We ran r²SCAN with the coupling to phonons on TaPt3 in Pmmn and found that its γ (r2SCAN) is 6.64 mJ/(mol K²).
We ran r²SCAN with the coupling to phonons on NbRuSi in P-62m and found that its γ (r2SCAN) is 13.69 mJ/(mol K²).
When MgAl2 in P63/mmc is calculated with r²SCAN with the coupling to phonons, the γ (r2SCAN) is 3.23 mJ/(mol K²).
We ran r²SCAN with the coupling to phonons on Nb4C3O2 in R-3m and found that its γ (r2SCAN) is 22.87 mJ/(mol K²).
When Nb2Mn in I4/mmm is calculated with r²SCAN with the coupling to phonons, the γ (r2SCAN) is 4.12 mJ/(mol K²).
We ran r²SCAN with the coupling to phonons on V6SiAs in F4_132 and found that its γ (r2SCAN) is 38.36 mJ/(mol K²).
We ran r²SCAN with the coupling to phonons on TiNb2C2 in C2/c and found that its γ (r2SCAN) is 13.41 mJ/(mol K²).
We ran r²SCAN with the coupling to phonons on Er3Cu2Ga3 in Cmcm and found that its γ (r2SCAN) is 12.05 mJ/(mol K²).
When Ti8CN7 in Fm-3m is calculated with r²SCAN with the coupling to phonons, the γ (r2SCAN) is 23.49 mJ/(mol K²).